Q: What does N12-SX give for IrGa₂ in Fm3̄m?
A: The unit cell volume (12 atoms) is 204.3 Å³.

Task: estimate the rev-vdW-DF2 result for Hf2TiN2 in R-3m.
Answer: unit cell volume (hexagonal axes) 195.0 Å³ and number of formula units Z 3

Task: estimate the r2SCAN result for Ta₃Pt₄Cu in Pmmm.
Answer: unit cell volume 124.9 Å³ and number of formula units Z 1

Q: What does BEEF-vdW give for GePb₁₀C in P3m1?
A: The unit cell volume (12 atoms) is 472.2 Å³ and the volume per atom is 39.35 Å³.

Task: estimate the SevenNet-0 (machine-learned potential) result for Co₃GeO₄ in I4̄2m.
Answer: cell volume 197.5 Å³ and number of atoms in the cell 16

Task: estimate the r2SCAN result for NiMnSe₂ in R3m.
Answer: unit cell volume (hexagonal axes, Z = 3) 262.8 Å³

Task: estimate the SevenNet-l3i5 (machine-learned potential) result for Al₃Ga₂As₃Sb₂ in R3m.
Answer: volume of the conventional unit cell (hexagonal axes) 783.8 Å³ and number of formula units Z 3

Q: What does PBEsol give for SrSWO₆ in P3?
A: The unit cell volume is 128.3 Å³ and the number of atoms in the cell is 9.